## HfMo2O8 (space group No. 164), holes
HSE06 + SOC results
Seebeck coefficient at 600 K (doping 1e+18 per cm³): 845 μV/K
Seebeck coefficient at 600 K (doping 1e+19 per cm³): 647 μV/K
Seebeck coefficient at 600 K (doping 1e+20 per cm³): 449 μV/K
Seebeck coefficient at 600 K (doping 1e+21 per cm³): 252 μV/K